DFT results

* LiLuO2 in Pnma, element: Li: r²SCAN, harmonic, at constant volume harmonic heat capacity at 298 K by r2SCAN 77.6 J/(mol K)
* RbAgAu2Se2 in C2/m, element: Rb: r²SCAN+rVV10, harmonic, at constant volume harmonic heat capacity at 298 K by r2SCAN 145.2 J/(mol K)